DFT results

According to PBE, orthorhombic HfSe2 (Pnnm) has a unit cell volume of 153.2 Å³, a number of formula units Z of 2 and a volume per atom of 25.54 Å³. According to HSEsol, orthorhombic SrAg2TiSe4 (I222) has a unit cell volume (Z = 2) of 401.0 Å³. At the r2SCAN+SOC level, orthorhombic Ag9Pt (Pmmm) shows a unit cell volume (10 atoms) of 169.8 Å³. According to r2SCAN, tetragonal MgGa4 (I4/m) has a unit cell volume (Z = 2) of 179.6 Å³. According to HSE06, trigonal TiWVC3 (P3m1) has a unit cell volume of 57.63 Å³ and a number of formula units Z of 1. According to r2SCAN, orthorhombic KCu2F6 (Ima2) has a unit cell volume of 519.5 Å³ and a number of atoms in the cell of 36. At the r2SCAN level, trigonal Li2SnF6 (P-31m) shows a unit cell volume of 95.67 Å³ and a number of atoms in the cell of 9. At the r2SCAN+rVV10 level, hexagonal GdHAt2 (P63/mmc) shows a unit cell volume of 230.2 Å³ and a number of formula units Z of 2. At the HSE06 level, monoclinic PrNbO4 shows a unit cell volume (24 atoms) of 327.4 Å³. According to r2SCAN, orthorhombic BaNb2Co2As4 (Pmna) has a unit cell volume of 410.9 Å³ and a number of formula units Z of 2. At the CHGNet 0.3.0 (machine-learned potential) level, rhombohedral RhCo (R-3m) shows a unit cell volume (hexagonal axes) of 76.28 Å³, a number of formula units Z of 3 and a volume per atom of 12.71 Å³. At the PBEsol level, KLiSeO4 (Imm2) shows a unit cell volume (Z = 2) of 261.2 Å³.